Computed values

Q: What does DFT-PBEsol give for Ca2GaTaO6 (I4/m) (remark: doubtful)?
A: The electron effective mass is 0.82 m₀.

Q: What does DFT-r2SCAN give for Ba(IO3)2 (C2/c)?
A: The electron effective mass is 1.00 m₀.

Q: What does DFT-PBEsol give for CdBe4S3Te2 (Imm2) (+1.12% shear strain between [001] and [100])?
A: The electron effective mass is 0.56 m₀.

Task: estimate the rev-vdW-DF2 result for As2SO2 (C2).
Answer: electron effective mass 0.73 m₀